{"compound": "Ca4Mn3O9", "space_group": "Imm2, no. 44", "method": "r2SCAN+U", "volumetric mass density [g/cc]": 4.13}
{"compound": "Gd2NiCoO6", "space_group": "R-3", "method": "r2SCAN+U", "mean atomic volume [Å³ per atom]": 10.8}
{"compound": "InOBr", "space_group": "Pmmn", "system": "(001) surface", "method": "r2SCAN+rVV10", "surface semi-local DFT ionization potential (IP) [eV]": 7.51, "depth of the conduction band minimum below the vacuum level in semilocal DFT [eV]": 4.82}
{"compound": "Sn2OF2", "space_group": "C2/m, no. 12", "method": "the Bethe-Salpeter equation (on r2SCAN's bands)", "Eb^BSE (lowest singlet exciton) [eV]": 0.351, "energy of the first bright exciton relative to the lowest singlet exciton [meV]": 0.000, "total oscillator strength of the first bright excitonic transition [per nm³]": 2.24, "oscillator strength of the first bright exciton along its strongest polarization direction [per nm³]": 6.7, "exciton singlet–triplet splitting [meV]": 425.7}